C15H12N4O4S (P-1) | hybrid DFT (HSE06) | computed least direct gap: 2.83 eV | computed band gap with spin-orbit coupling: 2.83 eV
BaScGa₂ (P4/mmm) | DFT (r2SCAN) | interband ε2 (3 eV): 11 | interband ε2 (5 eV): 7.4
La₃MnGaS₇ (P6₃), neutral oxygen interstitial (Oᵢ), 24-atom simulation cell | r2SCAN+rVV10 (remark: not the ground state) | net spin moment of the cell: 10 μB | largest spin moment on one atom: 4.391 μB
P4₂/mnm TiO₂(100) on top of Ia3̄ Gd₂O₃(110) | r2SCAN+rVV10 | work of separation: 1.16 J/m² | shortest distance across: 1.75 Å | interface dipole: 2.41 eV
PbCrO4 (Pnma) | r2SCAN+rVV10 | magnetic moment: 0.00 μB/atom
C₁₁H₁₇FN₈O₃ (P1̄) | DFT (r2SCAN) | r2SCAN gap without the coupling: 3.10 eV
LaMgCuGa₂ (I4̄m2) | DFT (r2SCAN) | interband ε2 (3 eV): 13 | interband ε2 (5 eV): 9.5
GeSb₂Te₄ (R3m), ε = +2.4% along [112̄0], all other strain components zero | rev-vdW-DF2 | energy relative to the unstrained cell: 3.493 meV/atom | uniaxial stress, positive in tension: 1.461 GPa
Zn₂GeSe₄ (I4̄2m) | DFT (r2SCAN) | band centre from the valence band top (filled shells, Se 4p): -2.28 eV
Sr₅Ga₂ (Ibam) | DFT (r2SCAN) | plasmonic quality −ε1/ε2 at 633 nm: 0.36 | sunlight absorbed by an opaque piece: 44 % | daylight through a 10 nm film: 31 % | width of hyperbolic range: 0.00 eV | mean interband ε2 from 800 to 2500 nm: 29
Sr₂SnO₄ (P2₁/c) | SevenNet-0 (machine-learned potential) | volume: 17.1 Å³/atom
TlPdF₆ (P1̄) | r2SCAN shifted to the HSE06 gap | computed onset above band gap: 0.40 eV | onset of direct absorption at 10 per μm: 3.03 eV | direct absorption at 589 nm: 0.00 per μm | efficiency of an ideal solar cell 0.5 μm thick by direct absorption: 9.1 %
HfBe (Cmcm) | DFT (r2SCAN) | resistivity times mean free path along worst axis: 16.5 ×10⁻¹⁶ Ω m² | spin polarisation of current: 18 %
InGaNSb (Pmmm) | hybrid DFT (HSE06) | computed band gap: 0.00 eV
CaPbS₂ (Fd3̄m), (110)-oriented surface | r2SCAN+rVV10 | surface energy: 0.66 J/m2
BaZnGe (P63/mmc), holes | HSE06 + spin-orbit coupling | Seebeck coefficient at 900 K (doping 1e+18 per cm³): -1 μV/K | Seebeck coefficient at 900 K (doping 1e+21 per cm³): 38 μV/K
DyMoO4Cl (C2/m), Cl on O's site, site 8j at 0.2 0.31 0.15 | r2SCAN with HSE06 band edges | emission width at 300 K (hole capture at charge 0): 0.65 eV
Sm₂Mo₂C₃ (C2/m) | DFT (r2SCAN) | mean interband ε2 from 800 to 2500 nm: 26
SrCa2WN4 (Pbca) | DFT (r2SCAN) | free path beyond which half of the heat is carried at 300 K by the Boltzmann equation in r2SCAN: 38.1 nm | share of the heat-carrying phonons' scattering that is by four-phonon collisions at 300 K by the Boltzmann equation in r2SCAN: 8.1 %
Ca₅As₃H (P6₃/mcm) | DFT (r2SCAN) | energy above hull: 0.0 meV/atom | cohesive energy: 3.67 eV/atom | density: 3.45 g/cm³
C₆H₁₆O₁₄ (P1̄), 8 GPa | HSE06+BSE | binding energy of the lowest direct exciton: 1.315 eV | refractive index at 589 nm with excitons: 1.696
P6₃/mmc V₂AlC(0001) on top of R3̄ CaMgC₂O₆(213̄4) | r2SCAN+rVV10 (remark: this method failed a lab check: work of separation) | work of separation: 1.87 J/m²
Pr₄O₄Se₃ (Amm2), at 600 kelvin | DFT (r2SCAN) | lattice thermal conductivity within one 100 nm grain (a): 2.3 W/(m K) | lattice thermal conductivity within one 100 nm grain (b): 3.0 W/(m K) | lattice thermal conductivity within one 100 nm grain (c): 1.1 W/(m K)
Ca2NbN3 (Cmc21), C substituting for N (5-fold site), 5.56% C | hybrid DFT (HSE06) | lattice constant a: 11.35 Å | lattice constant b: 6.700 Å | lattice constant c: 5.154 Å | mean distance from the doped site to its nearest neighbour: 2.017 Å | change in volume per atom: 1.193 %